| Formula | Space group | Functional | Result |
|---|---|---|---|
| LaCoIrP$_{2}$ | I$\bar{4}$m2 | r2SCAN meta-GGA | V$_{zz}$ at the La nucleus -3.14 ×10²¹ V/m²; magnitude of the La quadrupole coupling constant 15.6 MHz; maximum lanthanum nuclear quadrupole resonance (NQR) frequency 3.35 MHz; V$_{zz}$ at the Co nucleus -2.24 ×10²¹ V/m²; asymmetry parameter η of the Co EFG tensor 0.03 |
| Ta7Nb2 | P-3m1 | r2SCAN meta-GGA | V$_{zz}$ at the Nb nucleus 0.49 ×10²¹ V/m²; asymmetry parameter η of the Nb EFG tensor 0.00; magnitude of the Nb quadrupole coupling constant 3.79 MHz; maximum niobium nuclear quadrupole resonance (NQR) frequency 0.632 MHz |
| Ca2NiSn3 | Cm | r2SCAN meta-GGA | V$_{zz}$ at the Ni nucleus 0.50 ×10²¹ V/m²; asymmetry parameter η of the Ni EFG tensor 0.60; magnitude of the Ni quadrupole coupling constant 1.96 MHz; maximum nickel nuclear quadrupole resonance (NQR) frequency 1.04 MHz |
| Rb$_{4}$Ge(P$_{2}$S$_{6}$)$_{2}$ | C2/c | r2SCAN+rVV10 | V$_{zz}$ at the Ge nucleus -3.53 ×10²¹ V/m²; asymmetry parameter η of the Ge EFG tensor 0.53; magnitude of the Ge quadrupole coupling constant 16.7 MHz; maximum germanium nuclear quadrupole resonance (NQR) frequency 2.72 MHz |
| Ba$_{2}$MnAs$_{2}$ | Ibam | r2SCAN+rVV10 | V$_{zz}$ at the Ba nucleus -4.42 ×10²¹ V/m²; asymmetry parameter η of the Ba EFG tensor 0.04; magnitude of the Ba quadrupole coupling constant 25.2 MHz; maximum barium nuclear quadrupole resonance (NQR) frequency 12.6 MHz; V$_{zz}$ at the Mn nucleus -0.88 ×10²¹ V/m²; asymmetry parameter η of the Mn EFG tensor 0.23 |
| Ca2RhIr3Si4 | P-4m2 | r2SCAN meta-GGA | V$_{zz}$ at the Ca nucleus 1.27 ×10²¹ V/m²; asymmetry parameter η of the Ca EFG tensor 0.19; magnitude of the Ca quadrupole coupling constant 1.25 MHz; maximum calcium nuclear quadrupole resonance (NQR) frequency 0.266 MHz; V$_{zz}$ at the Rh nucleus 5.79 ×10²¹ V/m²; asymmetry parameter η of the Rh EFG tensor 0.00 |
| Ni$_{5}$Ga$_{2}$Ge | I4/mmm | r2SCAN meta-GGA | V$_{zz}$ at the Ga nucleus -4.52 ×10²¹ V/m²; asymmetry parameter η of the Ga EFG tensor 0.00; magnitude of the Ga quadrupole coupling constant 18.7 MHz; maximum gallium nuclear quadrupole resonance (NQR) frequency 9.34 MHz; V$_{zz}$ at the Ge nucleus 0.33 ×10²¹ V/m²; asymmetry parameter η of the Ge EFG tensor 0.00 |
| Na$_{2}$CaMgF$_{6}$ | P2$_{1}$/c | r2SCAN meta-GGA | V$_{zz}$ at the Na nucleus -0.82 ×10²¹ V/m²; asymmetry parameter η of the Na EFG tensor 0.58; magnitude of the Na quadrupole coupling constant 2.07 MHz; maximum sodium nuclear quadrupole resonance (NQR) frequency 1.09 MHz; V$_{zz}$ at the Ca nucleus 1.32 ×10²¹ V/m²; asymmetry parameter η of the Ca EFG tensor 0.58 |
| C$_{9}$H$_{6}$O | P2$_{1}$2$_{1}$2$_{1}$ | r2SCAN+rVV10 | V$_{zz}$ at the O nucleus -17.5 ×10²¹ V/m²; asymmetry parameter η of the O EFG tensor 0.30; magnitude of the O quadrupole coupling constant 10.8 MHz; maximum oxygen nuclear quadrupole resonance (NQR) frequency 3.19 MHz |
| KNaIn2Br6 | R3 | r2SCAN+rVV10 | V$_{zz}$ at the K nucleus 1.18 ×10²¹ V/m²; asymmetry parameter η of the K EFG tensor 0.00; magnitude of the K quadrupole coupling constant 1.71 MHz; maximum potassium nuclear quadrupole resonance (NQR) frequency 0.857 MHz; V$_{zz}$ at the Na nucleus 0.104 ×10²¹ V/m²; asymmetry parameter η of the Na EFG tensor 0.00 |
| ScNb$_{2}$C$_{3}$ | Pnma | r2SCAN meta-GGA | V$_{zz}$ at the Sc nucleus 0.63 ×10²¹ V/m²; asymmetry parameter η of the Sc EFG tensor 0.95; magnitude of the Sc quadrupole coupling constant 3.36 MHz; maximum scandium nuclear quadrupole resonance (NQR) frequency 0.649 MHz |
| C18H16N2O6 | P-1 | r2SCAN+rVV10 | V$_{zz}$ at the N nucleus -9.24 ×10²¹ V/m²; asymmetry parameter η of the N EFG tensor 0.45; magnitude of the N quadrupole coupling constant 4.56 MHz; maximum nitrogen nuclear quadrupole resonance (NQR) frequency 3.94 MHz |
| Li$_{2}$Nb$_{3}$Cl$_{9}$ | C2/m | r2SCAN meta-GGA | V$_{zz}$ at the Li nucleus 0.172 ×10²¹ V/m²; asymmetry parameter η of the Li EFG tensor 0.81; magnitude of the Li quadrupole coupling constant 0.166 MHz; maximum lithium nuclear quadrupole resonance (NQR) frequency 0.092 MHz |
| Pd3CuBe2 | P4/mmm | r2SCAN meta-GGA | V$_{zz}$ at the Cu nucleus 0.42 ×10²¹ V/m²; asymmetry parameter η of the Cu EFG tensor 0.00; magnitude of the Cu quadrupole coupling constant 2.25 MHz; maximum copper nuclear quadrupole resonance (NQR) frequency 1.12 MHz; V$_{zz}$ at the Be nucleus -0.02 ×10²¹ V/m² |
| V2NiRh3 | Cmmm | r2SCAN meta-GGA | V$_{zz}$ at the V nucleus -0.44 ×10²¹ V/m²; asymmetry parameter η of the V EFG tensor 0.31; magnitude of the V quadrupole coupling constant 0.558 MHz; maximum vanadium nuclear quadrupole resonance (NQR) frequency 0.118 MHz; V$_{zz}$ at the Ni nucleus -1.16 ×10²¹ V/m²; asymmetry parameter η of the Ni EFG tensor 0.81 |
| Cs$_{2}$Fe$_{2}$O(PO$_{4}$)$_{2}$ | P$\bar{1}$ | r2SCAN+U | V$_{zz}$ at the P nucleus -4.15 ×10²¹ V/m²; asymmetry parameter η of the P EFG tensor 0.09 |
| C$_{14}$H$_{10}$CdO$_{6}$ | P2/c | r2SCAN+rVV10 | V$_{zz}$ at the Cd nucleus -9.31 ×10²¹ V/m²; asymmetry parameter η of the Cd EFG tensor 0.17 |
| KAgCdSe2 | Cmme | r2SCAN+rVV10 | V$_{zz}$ at the K nucleus -0.25 ×10²¹ V/m²; asymmetry parameter η of the K EFG tensor 0.40; magnitude of the K quadrupole coupling constant 0.360 MHz; maximum potassium nuclear quadrupole resonance (NQR) frequency 0.185 MHz; V$_{zz}$ at the Ag nucleus -20.8 ×10²¹ V/m²; asymmetry parameter η of the Ag EFG tensor 0.33 |
| Ho$_{2}$OSeF$_{2}$ | P6$_{3}$/m | r2SCAN meta-GGA | V$_{zz}$ at the O nucleus 1.34 ×10²¹ V/m²; asymmetry parameter η of the O EFG tensor 0.14; magnitude of the O quadrupole coupling constant 0.831 MHz; maximum oxygen nuclear quadrupole resonance (NQR) frequency 0.248 MHz; V$_{zz}$ at the Se nucleus -5.19 ×10²¹ V/m²; asymmetry parameter η of the Se EFG tensor 0.49 |
| GaZrS | P4/nmm | r2SCAN meta-GGA | V$_{zz}$ at the Ga nucleus -10.3 ×10²¹ V/m²; asymmetry parameter η of the Ga EFG tensor 0.00; magnitude of the Ga quadrupole coupling constant 42.5 MHz; maximum gallium nuclear quadrupole resonance (NQR) frequency 21.3 MHz; V$_{zz}$ at the Zr nucleus -0.72 ×10²¹ V/m²; asymmetry parameter η of the Zr EFG tensor 0.00 |
| Sc$_{4}$Mg$_{3}$Al | R$\bar{3}$m | r2SCAN meta-GGA | V$_{zz}$ at the Al nucleus -0.11 ×10²¹ V/m²; asymmetry parameter η of the Al EFG tensor 0.00; magnitude of the Al quadrupole coupling constant 0.403 MHz; maximum aluminum nuclear quadrupole resonance (NQR) frequency 0.121 MHz |
| LiTl2CoF6 | Immm | r2SCAN+U | V$_{zz}$ at the Li nucleus -0.058 ×10²¹ V/m²; asymmetry parameter η of the Li EFG tensor 0.13; magnitude of the Li quadrupole coupling constant 0.056 MHz; maximum lithium nuclear quadrupole resonance (NQR) frequency 0.028 MHz; V$_{zz}$ at the Tl nucleus -0.92 ×10²¹ V/m²; asymmetry parameter η of the Tl EFG tensor 0.90 |
| Cs$_{2}$MgBr$_{4}$ | I4/mmm | r2SCAN+rVV10 | V$_{zz}$ at the Cs nucleus -0.39 ×10²¹ V/m²; asymmetry parameter η of the Cs EFG tensor 0.00; magnitude of the Cs quadrupole coupling constant 0.032 MHz; maximum cesium nuclear quadrupole resonance (NQR) frequency 0.007 MHz; V$_{zz}$ at the Mg nucleus -0.61 ×10²¹ V/m²; asymmetry parameter η of the Mg EFG tensor 0.00 |
| Pb$_{3}$Zn$_{3}$V$_{2}$PoO$_{14}$ | P321 | r2SCAN meta-GGA | V$_{zz}$ at the Pb nucleus -32.5 ×10²¹ V/m²; asymmetry parameter η of the Pb EFG tensor 0.55; V$_{zz}$ at the Zn nucleus -4.77 ×10²¹ V/m²; asymmetry parameter η of the Zn EFG tensor 0.72; magnitude of the Zn quadrupole coupling constant 14.1 MHz; maximum zinc nuclear quadrupole resonance (NQR) frequency 3.90 MHz |